{"formula": "InAlSb2", "sg": "P-4m2", "xc": "DFT-r2SCAN", "band gap's slope at 300 K (by vibrations at a fixed lattice) [meV/K]": -0.31, "band gap's zero point shift (by vibrations at a fixed lattice) [meV]": -30, "band gap's shift at 300 K (by vibrations at a fixed lattice) [meV]": -105}
{"formula": "delafossite copper gallium oxide", "xc": "DFT-r2SCAN", "band gap's slope at 300 K (by thermal expansion) [meV/K]": -0.08, "band gap's zero point shift (by thermal expansion) [meV]": -42, "band gap's shift at 300 K (by thermal expansion) [meV]": -52}
{"formula": "MgZn3Se4", "sg": "P-43m", "xc": "DFT-r2SCAN", "band gap's slope at 300 K (by thermal expansion) [meV/K]": -0.08, "band gap's zero point shift (by thermal expansion) [meV]": -18, "band gap's shift at 300 K (by thermal expansion) [meV]": -30}